{"formula": "IrPdB", "sg": "Fdd2, orthorhombic", "xc": "r2SCAN", "electronic density of states at the Fermi level N(EF) [per eV per atom]": 0.41}
{"formula": "Zr2Co12P7", "sg": "P-6, hexagonal", "xc": "r2SCAN", "electronic density of states at the Fermi level N(EF) [per eV per atom]": 0.34}
{"formula": "Cs2AgPdF6", "sg": "Fm-3m, cubic", "xc": "r2SCAN", "electronic density of states at the Fermi level N(EF) [per eV per atom]": 0.15}
{"formula": "Ba2Mg4AuGe3", "sg": "P-4m2, tetragonal", "xc": "r2SCAN", "electronic density of states at the Fermi level N(EF) [per eV per atom]": 0.23}
{"formula": "Nb4Mn3Ru", "sg": "Pmmm, orthorhombic", "xc": "r2SCAN", "electronic density of states at the Fermi level N(EF) [per eV per atom]": 0.36}
{"formula": "Fe3CoP4", "sg": "Pm, monoclinic", "xc": "r2SCAN", "electronic density of states at the Fermi level N(EF) [per eV per atom]": 0.19}
{"formula": "HfMnZn4", "sg": "F-43m, cubic", "xc": "r2SCAN", "electronic density of states at the Fermi level N(EF) [per eV per atom]": 0.41}
{"formula": "Sc4Ni7Ge6", "sg": "Im-3m", "xc": "r2SCAN", "electronic density of states at the Fermi level N(EF) [per eV per atom]": 0.67}
{"formula": "Sr2LaGe6", "sg": "P6/mmm, hexagonal", "xc": "r2SCAN", "electronic density of states at the Fermi level N(EF) [per eV per atom]": 0.41}
{"formula": "Y2Nb4Al3C3", "sg": "C2/c", "xc": "r2SCAN", "electronic density of states at the Fermi level N(EF) [per eV per atom]": 0.48}
{"formula": "Cu3Se8", "sg": "R-3", "xc": "r2SCAN", "electronic density of states at the Fermi level N(EF) [per eV per atom]": 0.77}
{"formula": "BaIn6", "sg": "Cmcm, orthorhombic", "xc": "r2SCAN", "electronic density of states at the Fermi level N(EF) [per eV per atom]": 0.23}